| Formula | Symmetry | System | Functional | Remark | Magnetic moment [μB per atom] |
|---|---|---|---|---|---|
| Ce₂SCl₄ | #15 | - | r2SCAN+U | - | 0.29 |
| Sr8Ca2Ag | Immm | - | DFT-r2SCAN | - | 0.09 |
| Ni₃Pt₂Ga₂ | #12 | - | DFT-r2SCAN | - | 0.17 |
| Y₂Cu₂Sn | #127 | - | DFT-r2SCAN | - | 0.00 |
| Ca₂MoO₄F | #12 | - | r2SCAN+U | - | 0.00 |
| Fe14CoCd | Cmmm | -1.2% biaxial strain in the (001) plane | DFT-r2SCAN | - | 2.43 |
| Ga₂CrTeO₈ | #65 | (001)-plane biaxial strain: -1.2% | DFT-PBEsol | - | 0.17 |
| NiBiF₅ | #15 | two-up, two-down spin sequence | BEEF-vdW | - | 0.00 |
| Ba3Pb2Sn2Ge2 | P-1 | - | r2SCAN+rVV10 | - | 0.00 |
| AlNbIrTe5 | P63mc | - | r2SCAN+rVV10 | the magnetic order is undecided | 0.09 |
| AgInSe₂ | #65 | - | r2SCAN+rVV10 | - | 0.00 |
| Ti₃Co₂In₃ | #189 | - | DFT-r2SCAN | - | 0.00 |
| Ag₃SbTe₃ | #62 | - | r2SCAN+D4 | - | 0.00 |
| Cs₂KV₂F₇ | #139 | - | r2SCAN+U | - | 0.00 |
| Ti4MoC4N | R-3m | - | DFT-r2SCAN | - | 0.00 |
| VRhPtZn | #99 | - | DFT-r2SCAN | - | 0.00 |
| KBr₂Cl₆ | #15 | - | r2SCAN+rVV10 | - | 0.11 |
| TlCu2ZrCl8 | P-1 | - | r2SCAN+rVV10 | - | 0.00 |
| Co7Ni8Ga | I4/mmm | - | DFT-r2SCAN | - | 1.13 |
| CoIrZn₂ | #139 | - | DFT-r2SCAN | - | 0.00 |
| Nb₃CoC | #63 | - | DFT-r2SCAN | - | 0.00 |
| Li3Sc2NpSe6 | C2/m | - | DFT-r2SCAN | - | 0.00 |
| TaFeGe (112̄0) surface | #186 | 6.1 Å slab | HSEsol | - | 0.90 |
| MnAu₂Ag₆ | #2 | -1% uniaxial strain parallel to [100] | HISS | - | 0.52 |